DFT results

[r2SCAN+rVV10] HgSbP [P3m1, #156]: resistivity times mean free path along worst axis = 19.2 ×10⁻¹⁶ Ω m²
[r2SCAN+rVV10] K2LiUTe4 [P2/m, #10]: net magnetic moment = 0.00 μB per atom